First-principles data

Within r2SCAN meta-GGA, rhombohedral Cu1 Fe2 Rh3 S8 (R3m, no. 160) (calculated at 300 K) is found to have an a-axis lattice thermal conductivity of a single 100 nm grain of 4.8 W/(m K), a lattice contribution to the thermal conductivity along b within one grain of size 100 nm of 4.8 W/(m K) and a lattice contribution to the thermal conductivity along c within one grain of size 100 nm of 3.2 W/(m K).
Within r2SCAN meta-GGA, Mg14NbGa (Amm2) is found to have a mean Bader atomic volume of magnesium of 16.3 Å^3, a mean Bader atomic volume of niobium of 64.5 Å^3 and a mean Bader atomic volume of gallium of 37.4 Å^3.
rhombohedral Cu3 O6 Pt1 (R3, no. 146) was studied in r2SCAN meta-GGA, where its theoretical SOC-corrected band gap equals 0.00 eV.
Within r2SCAN meta-GGA, SrPd2P (Pnma) is found to have a N(E_F) of 0.44 per eV per atom.
Within HSE06 hybrid DFT, rhombohedral Cd3 Mg2 Se3 Te2 (R3m, no. 160) ((101̄0) in-plane biaxial strain of -3%) is found to have a theoretical energy band gap of 1.14 eV.
Within r2SCAN meta-GGA, Ba2AcSbO6 (R-3) is found to have a volume of 16.8 A^3/atom.
Within r2SCAN meta-GGA, amorphous W₀.₇₆Al₀.₁₈Nb₀.₀₆ (remark: a learned potential made the glass; some cells are partly ordered; this method failed its lab check) is found to have a combined electronic and vibrational thermal conductivity at 600 K of 9.78 W/(m K).
MgCu2HfTe4 (I-42m) was studied in GGA-PBEsol, where its frequency of the lowest Γ-point optical mode (negative values denote imaginary frequencies) equals 39.66 cm-1.